Pt-Pd compound PtPd₃ (P-6m2), (11-20) facet, 5.5 Å slab
functional: HSEsol
average DOS within approximately ±0.2 eV of the Fermi level: 0.994 states/eV per atom

lanthanum gold gallium germanide La₃AuGa₃Ge₂ (P-62m), (10-10) facet, 18.9 Å slab
functional: vdW-DF2
average DOS within approximately ±0.2 eV of the Fermi level: 0.510 states/eV per atom

Ru-Rh-Al compound RuRh₃Al₄ (P4/mmm), keeping the RuCo₃Al₄ lattice
functional: vdW-DF-cx
average DOS within approximately ±0.2 eV of the Fermi level: 0.196 states/eV per atom

Y-Ag-Zn-Ga compound Y₄Ag₂ZnGa (R-3m)
functional: r²SCAN
average DOS within approximately ±0.2 eV of the Fermi level: 0.643 states/eV per atom

C₅Pb₄Si (R3m)
functional: HSE06
average DOS within approximately ±0.2 eV of the Fermi level: 0.281 states/eV per atom

ordered TiIn₀.₅Al₀.₅ (I-4m2)
functional: HISS+SOC
average DOS within approximately ±0.2 eV of the Fermi level: 0.325 states/eV per atom
average v_F: 3.252 10⁵ m/s

strontium indium germanide SrInGe (C2/m)
functional: HSE03
average DOS within approximately ±0.2 eV of the Fermi level: 0.185 states/eV per atom

scandium hafnium nitride ScHf₂N₃ (Immm)
functional: r²SCAN
average DOS within approximately ±0.2 eV of the Fermi level: 0.244 states/eV per atom
directionally averaged bare plasma frequency: 7.464 eV
bulk resistivity × MFP, directional mean: 9.107 10⁻¹⁶ Ω m²

Ag-In-Sn compound Ag₂In₂Sn (P4/mbm), (100) facet, 12.3 Å slab
functional: HSE06
remark: doubtful
average DOS within approximately ±0.2 eV of the Fermi level: 0.307 states/eV per atom

ZrV2C2 (Immm), on the lattice of ZrNb2C2
functional: GGA-PBEsol
average DOS within approximately ±0.2 eV of the Fermi level: 0.476 states/eV per atom

Mg-Sc-Cu compound MgScCu₂ (P4/mmm)
functional: WC
average DOS within approximately ±0.2 eV of the Fermi level: 0.566 states/eV per atom
average v_F: 5.582 10⁵ m/s

Ni-Cu-Sn compound NiCu₅Sn₂ (Amm2), keeping the AgCu₅Sn₂ lattice
functional: vdW-DF-cx
remark: doubtful
average DOS within approximately ±0.2 eV of the Fermi level: 0.414 states/eV per atom

Y-Au-Ga-Al compound YAu₂GaAl (P4/nmm), -0.8% (001) biaxial strain
functional: r²SCAN
average DOS within approximately ±0.2 eV of the Fermi level: 0.449 states/eV per atom
average in-plane stress (tensile positive): -0.965 GPa

Ti2Bi (I4/mmm)
functional: GGA-PBEsol
average DOS within approximately ±0.2 eV of the Fermi level: 1.226 states/eV per atom

Pd-Pt-Ag-Zn compound PdPtAgZn (I4/mmm)
functional: r2SCAN+SOC
average DOS within approximately ±0.2 eV of the Fermi level: 0.330 states/eV per atom

Ti-Ag-In compound TiAgIn, (11-20) thin film, thickness t ≈ 9 Å
functional: HSE12s
average DOS within approximately ±0.2 eV of the Fermi level: 0.747 states/eV per atom